Computed values

| crystal | symmetry | theory | remark | result |
|---|---|---|---|---|
| tetragonal PaSiSe | I4/mmm | DFT (r2SCAN) | - | unit cell volume 256.7 Å³; number of formula units Z 4 |
| BeHgS2 | I-42d | DFT (r2SCAN) | - | cell volume (16 atoms) 308.5 Å³ |
| monoclinic Pt3Zn3Sn2 | Pm | BLYP | doubtful: it relaxed to a cell whose proportions differ from the given one's by over 8% | volume of the unit cell (Z = 1) 154.2 Å³ |
| Co4CuPt3Ni6 | P1 | MACE-MPA-0 (machine-learned potential) | - | unit cell volume (14 atoms) 170.9 Å³; volume per atom 12.21 Å³ |
| Li2HPS4 | P1 | DFT-PBEsol | - | volume of the unit cell (Z = 1) 144.5 Å³; volume per atom 18.07 Å³ |
| rhombohedral Ga4SnSe8 | R3m | PET-MAD-S 1.6 (machine-learned potential) | - | cell volume (hexagonal axes, Z = 3) 922.0 Å³ |
| rhombohedral MnCo2Zn4 | R-3m | MACE-MPA-0 (machine-learned potential) | - | volume of the conventional unit cell (hexagonal axes, 21 atoms) 270.1 Å³ |
| hexagonal NiAgSn2Al2 | P-6m2 | DFT-PBE | - | unit cell volume (6 atoms) 119.8 Å³ |
| Mn3Co4Si | I4/mmm | DFT-PBEsol | - | cell volume V (Z = 2) 174.8 Å³ |
| half-Heusler LiMgP | - | hybrid DFT (HSE06) | - | volume of the conventional unit cell 213.7 Å³; number of formula units Z 4 |
| tetragonal LaY2Co2B2O3 | I4/mmm | PET-MAD-S 1.6 (machine-learned potential) | - | unit cell volume (20 atoms) 250.0 Å³; volume per atom 12.50 Å³ |
| rhombohedral Fe8N7 | R3m | DFT (r2SCAN) | - | cell volume V (hexagonal axes, Z = 3) 485.1 Å³; volume per atom 10.78 Å³ |
| tetragonal Sr2Rh4Sn3Bi | P-4m2 | DFT (r2SCAN) | - | cell volume (Z = 1) 226.8 Å³ |
| tetragonal ScFe4P2 | P4_2/mnm | DFT-PBE | - | unit cell volume 169.3 Å³; number of atoms in the cell 14 |
| SmAg3Te3 | R-3 | r²SCAN+rVV10 | - | unit cell volume (hexagonal axes, Z = 6) 1154 Å³ |
| monoclinic Ir4Ge3 | P2_1/m | DFT (r2SCAN) | - | cell volume (42 atoms) 654.4 Å³; volume per atom 15.58 Å³ |
| tetragonal Sr3NdF9 | P4mm | DFT (r2SCAN) | - | unit cell volume (13 atoms) 193.0 Å³ |
| tetragonal TlSe | - | DFT (r2SCAN) | - | cell volume (16 atoms) 470.1 Å³ |
| monoclinic NbRu3O8 | C2/m | BEEF-vdW | - | cell volume V 269.0 Å³; number of formula units Z 2; volume per atom 11.21 Å³ |
| CsNaOsO4 | I-4 | DFT (r2SCAN) | - | cell volume (Z = 2) 327.1 Å³; volume per atom 23.37 Å³ |
| tetragonal AgLaCoAl2 | P4/mmm | SevenNet-l3i5 (machine-learned potential) | - | unit-cell volume 100.3 Å³; number of formula units Z 1 |
| monoclinic MgCdS2 | Cm | DFT (LDA) | - | unit cell volume 187.6 Å³; number of formula units Z 2 |
| monoclinic Ni9CuAg2 | C2/m | DFT (r2SCAN) | - | volume of the unit cell (24 atoms) 282.3 Å³; volume per atom 11.76 Å³ |
| AlB3N4 | R3m | hybrid DFT (HSE06) | - | unit cell volume (hexagonal axes, Z = 3) 166.1 Å³ |